First-principles data

YAg6Al6 [Immm] by DFT-r2SCAN -> CIELAB lightness L* 81, a* 3, color parameter b* -1, chroma C* 3